Simulation summary

hexagonal Ca1 Ir1 (P63/mmc, #194) by r²SCAN -> unscreened plasma energy of free electrons 5.87 eV, least unscreened plasma energy over polarisations 1.98 eV, lowest plasmon 10.66 eV, interband onset 1.22 eV, sunlight absorbed by an opaque piece 54 %, daylight through a 10 nm film 36 %